Calculated properties

[r²SCAN + spin-orbit coupling] sodium lithium aluminum phosphide (Na2LiAlP2) (Cmce), holes: Seebeck coefficient at 900 K (doping 1e+18 per cm³) = 761 μV/K, Seebeck coefficient at 900 K (doping 1e+19 per cm³) = 562 μV/K, Seebeck coefficient at 900 K (doping 1e+20 per cm³) = 364 μV/K, Seebeck coefficient at 900 K (doping 1e+21 per cm³) = 169 μV/K
[HSE06 + spin-orbit coupling] barium zinc silicide (BaZnSi) (P6_3/mmc), holes: Seebeck coefficient at 900 K (doping 1e+19 per cm³) = 0 μV/K, Seebeck coefficient at 900 K (doping 1e+21 per cm³) = 24 μV/K
[HSE06 + spin-orbit coupling] RbAu(SO4)2 (P-1), electrons (remark: The electrons are so heavy that they may hop rather than move in bands, which the calculation assumes): Seebeck coefficient at 900 K (doping 1e+18 per cm³) = -811 μV/K, Seebeck coefficient at 900 K (doping 1e+19 per cm³) = -613 μV/K, Seebeck coefficient at 900 K (doping 1e+20 per cm³) = -414 μV/K, Seebeck coefficient at 900 K (doping 1e+21 per cm³) = -209 μV/K
[HSE06 + spin-orbit coupling] yttrium silver silicide (YAgSi) (P-62m), conduction electrons: Seebeck coefficient at 900 K (doping 1e+18 per cm³) = -13 μV/K, Seebeck coefficient at 900 K (doping 1e+19 per cm³) = -14 μV/K, Seebeck coefficient at 900 K (doping 1e+20 per cm³) = -22 μV/K, Seebeck coefficient at 900 K (doping 1e+21 per cm³) = -43 μV/K
[HSE06 + spin-orbit coupling] Mg2ScO2(BO3) (Pbam), conduction electrons: Seebeck coefficient at 900 K (doping 1e+18 per cm³) = -770 μV/K, Seebeck coefficient at 900 K (doping 1e+19 per cm³) = -572 μV/K, Seebeck coefficient at 900 K (doping 1e+20 per cm³) = -374 μV/K, Seebeck coefficient at 900 K (doping 1e+21 per cm³) = -186 μV/K
[HSE06 + spin-orbit coupling] (NH4)2NaGaF6 (Fm-3m), conduction electrons: Seebeck coefficient at 900 K (doping 1e+18 per cm³) = -558 μV/K, Seebeck coefficient at 900 K (doping 1e+19 per cm³) = -360 μV/K, Seebeck coefficient at 900 K (doping 1e+20 per cm³) = -175 μV/K
[r²SCAN + spin-orbit coupling] CuGeIrS4 (Imma), holes (remark: The undoped crystal's own electrons and holes change the coefficient by 10 μV/K or more up to 10¹⁹ per cm³ at 900 K, and the second set's often at heavier doping and lower temperature too. Those values, of which some even have their sign reversed, hang on the gap, and on giving electrons and holes the same relaxation time. r2SCAN usually makes a gap too narrow. HSE06 gives these bands a gap of 1.37 eV): Seebeck coefficient at 900 K (doping 1e+18 per cm³) = -36 μV/K, Seebeck coefficient at 900 K (doping 1e+19 per cm³) = 500 μV/K, Seebeck coefficient at 900 K (doping 1e+20 per cm³) = 363 μV/K, Seebeck coefficient at 900 K (doping 1e+21 per cm³) = 182 μV/K
[r²SCAN + spin-orbit coupling] Ba2Sr(BO3)2 (C2/m), electrons: Seebeck coefficient at 900 K (doping 1e+18 per cm³) = -591 μV/K, Seebeck coefficient at 900 K (doping 1e+19 per cm³) = -394 μV/K, Seebeck coefficient at 900 K (doping 1e+20 per cm³) = -205 μV/K, Seebeck coefficient at 900 K (doping 1e+21 per cm³) = -67 μV/K
[HSE06 + spin-orbit coupling] K3BP2 (C2/c), holes: Seebeck coefficient at 900 K (doping 1e+18 per cm³) = 749 μV/K, Seebeck coefficient at 900 K (doping 1e+19 per cm³) = 551 μV/K, Seebeck coefficient at 900 K (doping 1e+20 per cm³) = 354 μV/K, Seebeck coefficient at 900 K (doping 1e+21 per cm³) = 167 μV/K
[r²SCAN + spin-orbit coupling] Pd2As (Cmc21), electrons (remark: The undoped crystal's own electrons and holes change the coefficient by 10 μV/K or more up to 10²¹ per cm³ at 300 K, up to 10²¹ at 600 K and up to 10²¹ at 900 K, and the second set's often at heavier doping and lower temperature too. Those values hang on the overlap, and on giving electrons and holes the same relaxation time. r2SCAN can close a real gap. HSE06 gives these bands no gap): Seebeck coefficient at 900 K (doping 1e+18 per cm³) = 0 μV/K, Seebeck coefficient at 900 K (doping 1e+19 per cm³) = 0 μV/K, Seebeck coefficient at 900 K (doping 1e+20 per cm³) = 0 μV/K, Seebeck coefficient at 900 K (doping 1e+21 per cm³) = -4 μV/K
[HSE06 + spin-orbit coupling] Ba2ZnGe2O7 (P-421m), electrons: Seebeck coefficient at 900 K (doping 1e+18 per cm³) = -517 μV/K, Seebeck coefficient at 900 K (doping 1e+19 per cm³) = -321 μV/K, Seebeck coefficient at 900 K (doping 1e+20 per cm³) = -143 μV/K
[HSE06 + spin-orbit coupling] strontium bismuth oxide (Sr4Bi2O) (P2_1/m), holes: Seebeck coefficient at 900 K (doping 1e+18 per cm³) = -86 μV/K, Seebeck coefficient at 900 K (doping 1e+19 per cm³) = 67 μV/K, Seebeck coefficient at 900 K (doping 1e+20 per cm³) = 190 μV/K, Seebeck coefficient at 900 K (doping 1e+21 per cm³) = 66 μV/K